Simulation summary

Within r²SCAN+rVV10, CH4N5Cl (Cc, monoclinic) is found to have a ΔE_hull of 262 meV per atom, an atomisation energy per atom of 3.99 eV atom⁻¹ and a mass density of 1.61 g/cc.